Calculated properties

compound & symmetry & case & method & remark & mean electron effective mass [electron masses] \\
\hline
BiCd2Ba4AsSb2 & Pm & - & r2SCAN & - & 0.42 \\
C10H8N2 & P21/c & at 4.5 GPa & BEEF-vdW & - & 4.08 \\
Mg3As2O8 & I-4 & - & r2SCAN & - & 0.44 \\
C9H15BN8 & P-1 & - & r2SCAN+rVV10 & - & 7.20 \\
C11H12Cl2N2OS & P-1 & - & r2SCAN+rVV10 & - & 26.00 \\
C38H40Cl6N6O2S2 & P-1 & - & HSE06+D3(BJ) & doubtful & 1.11 \\
Mg6S4TeSe & P1 & - & LDA & - & 0.22 \\
Al11NaO17 & R3m & - & r2SCAN & - & 0.47 \\
NbCaF6 & C2 & - & r2SCAN & - & 29.00 \\
RhPdAgO4 & Imma & - & r2SCAN & - & 0.70 \\
CaCsRbH4 & I4mm & - & BLYP & - & 0.76 \\
BiBa3P & P21/c & - & r2SCAN+rVV10 & - & 0.41 \\
C26H31NO4 & P1 & - & r2SCAN+rVV10 & - & 9.20 \\
TlKC2O6 & R-3 & - & PBEsol+D3(BJ) & - & 1.07 \\
Bi2Sb2SeTe5 & C2/m & - & HLE17 & - & 0.14 \\
VSc3O6 & R-3 & - & r2SCAN+U & - & 22.00 \\
Ti2Tb2O5S2 & I4/mmm & - & r2SCAN & - & 0.92 \\
C10H10CrO5S & P-1 & - & r2SCAN+rVV10 & - & 29.00 \\
ordered Sc0.5Ga0.5YN2 & Cmmm & - & HLE16 & - & 0.38 \\
HfSc2K2Se6 & C2/m & - & r2SCAN+rVV10 & - & 0.71 \\
SmCN2Cl & P21/m & - & r2SCAN & - & 1.40 \\
MgZn2Cl6 & C2/m & -2.25% biaxial strain in the (001) plane, other dimensions held & HSE06 & - & 0.41 \\
MgAl2O4 & Imma & - & r2SCAN & - & 0.40 \\
EuNaFr2Cl6 & Fm-3m & - & r2SCAN+rVV10 & - & 6.40 \\
ordered Rb0.5Na0.5GeAs & P3m1 & - & r2SCAN+rVV10 & - & 0.28 \\
C7H10BrNO4S & P-1 & - & r2SCAN+rVV10 & - & 4.00 \\
C32H30S2 & P-1 & - & r2SCAN+rVV10 & - & 4.00 \\
monoclinic Dy2O3 & C2/m & - & r2SCAN & - & 1.10 \\
C13H9NO5 & P-1 & - & r2SCAN+rVV10 & - & 8.60 \\
Ga2ScLiCl6 & P21/c & - & r2SCAN & - & 2.80 \\
C15H9NO4 & P-1 & - & r2SCAN+rVV10 & - & 2.10 \\
Tl3Bi3Se2STe3 & Cm & - & r2SCAN & - & 0.14 \\